At the OFR2 level, BeTe (beryllium telluride) (F4̄3m) shows an E_f of -0.44 eV/atom.

According to DFT (r2SCAN), Mg₂HgZnS₄ (magnesium mercury zinc sulfide) (R3m) has a density of 4.053 g/cc, an average nearest-neighbor distance ⟨dNN⟩ of 2.422 angstrom, a lattice constant a of 3.999 angstrom, a lattice constant c of 39.30 angstrom and a mean distance between the sulfur site and the 4 closest atoms of 2.454 angstrom.

At the hybrid DFT (HSE06) level, the (210) surface of Ba6ZrS8 (Fm-3m) (ending in S over 2 Ba (out of Ba4S2) and S, from the bulk band edges) shows a surface ionisation energy of 4.77 eV.

According to r2SCAN+U, AgNiIrF6 (P-31c) (at 300 K) has a κ_lat (a axis) of 2.5 W/mK, a lattice thermal conductivity along [010] of 2.5 W/mK and a lattice part of the thermal conductivity along c of 0.93 W/mK.

At the r2SCAN+rVV10 level, I-42d MgGeP2(100) on P-4m2 Si3Ge(110) [diamond structure (100)], fit 3 (remark: not checked against measurements) shows a hole barrier from MgGeP₂ into Si₃Ge of -0.55 eV and an electron barrier from Si₃Ge into MgGeP₂ of 0.68 eV.

According to DFT (r2SCAN), the Sr-In-Al compound SrIn₅Al (P4/mmm) has a spectral width of the hyperbolic regime of 0.00 eV and a mean interband ε″ (800–2500 nm) of 50.

At the hybrid DFT (HSE06) level, C₅H₁₂MgN₂O₉ (P1̄) shows a calculated E_gap of 3.79 eV.

At the DFT (r2SCAN) level, SrGa₂N₂ (strontium gallium nitride) (R3̄m) shows a bulk modulus of 122 GPa.

According to DFT (r2SCAN), MgAl2Se4 (I-4) has a volume per atom of 25.5 Å³/atom.

At the hybrid DFT (HSE06) level, Zr3Pd2Ni2Bi2Sb2 (Pm) (remark: doubtful: it includes the strain energy of another functional's geometry) shows an E_f of -0.65 eV/atom.

According to HSE06+SOC, holes in Ag8SF6 (R-3) has a Seebeck coefficient (1e+18 cm⁻³ doping, 600 K) of 751 μV/K, a Seebeck coefficient (1e+19 cm⁻³ doping, 600 K) of 553 μV/K, a Seebeck coefficient (1e+20 cm⁻³ doping, 600 K) of 356 μV/K and a Seebeck coefficient (1e+21 cm⁻³ doping, 600 K) of 163 μV/K.

According to DFT (r2SCAN), the Cu-Zn compound CuZn₁₃ (C2/m) has an elastic constant C44 of 22.8 GPa, an elastic constant C55 of 29.2 GPa, an elastic constant C66 of 18.8 GPa, an elastic constant C15 of 0.6 GPa, an elastic constant C25 of -1.5 GPa and an elastic constant C35 of 12.2 GPa.

According to DFT (r2SCAN), the W-Co-Pt compound WCoPt₁₄ (P4/mmm) has a volume per atom of 15.1 Å³/atom.

At the GW (G₀W₀@r2SCAN) level, Al₂WO₆ (aluminum tungsten oxide) (P4₂/mnm) shows a calculated E_gap of 3.55 eV.

At the r2SCAN+U+rVV10 level, Mn₃PtO₈ (manganese platinum oxide) (R3̄m) (at 300 K) shows a median MFP of heat-carrying phonons of 150 nm, a median velocity of the phonons responsible for heat conduction of 4.1 km/s and a median lifetime of heat-carrying phonons of 30 ps.

According to r2SCAN shifted to the HSE06 gap, Y₁₁Ta₅O₂₈ (yttrium tantalum oxide) (Pm) has a calculated E_onset − Eg of 0.24 eV, a photon energy at which the direct absorption coefficient reaches 10 μm⁻¹ of 2.81 eV, a direct absorption coefficient at 589 nm of 0.65 per μm and a theoretical maximum power conversion efficiency of a 0.5 μm thick solar cell from direct absorption of 17.6 %.

At the r2SCAN with HSE06 band edges level, the S vacancy (V(S)) in La₃BeAlS₇ (lanthanum beryllium aluminum sulfide) (P6₃) (site 6c at 0.11 0.59 0.28, in the growth that favours it most) (remark: further charges may be stable) shows a defect formation energy ΔHD,q (q = +2, EF = EV) of -2.67 eV, a defect formation energy ΔHD,q (q = +1, EF = EV) of -0.41 eV and a defect formation energy ΔHD,q (q = 0, EF = EV) of 2.29 eV.

According to DFT (r2SCAN), La2AuZnSi2 (P-6m2) has a B of 84.7 GPa.

At the DFT (r2SCAN) level, the Sr-Ni-Zn compound Sr₂NiZn₂ (C2/m) shows a Bader partial charge averaged over Sr sites of 1.28 e, a Bader partial charge averaged over Ni sites of -0.96 e and a Bader partial charge averaged over Zn sites of -0.80 e.

At the DD-RSH-CAM level, a substitutional In impurity at the Cd site (In(Cd)) in HgCd₃Se₄ (mercury cadmium selenide) (Pmn2₁) (site 4b at 0.25 0.67 0.0) shows a (+1/0) thermodynamic transition level above the valence band edge of 1.56 eV and a (+1/0) thermodynamic transition level below the conduction band edge of 0.00 eV.

At the DFT (r2SCAN) level, the Fe-Pt-Ag compound Fe₃Pt₄Ag (P4/mmm) shows a modulus of rigidity of 68 GPa and an elastic modulus (E) of 184 GPa.

According to DFT (r2SCAN), the Ag₂GeO₃ (110) surface (Cmc2₁) (top layer Ag, then O) has an E_surf of 0.60 J/m^2.

According to r2SCAN+U, NaU(SO4)2·H2O (P3221) (remark: has imaginary modes; without LO-TO splitting) has a highest Γ-point phonon frequency of 3778 1/cm.

According to DFT (r2SCAN), the (102) surface of Cu2InBSe4 (I-4) (ending in half a plane of Se over Se and Cu2InBSe2, from the bulk band edges) has an E_vac − E_CBM of 4.23 eV.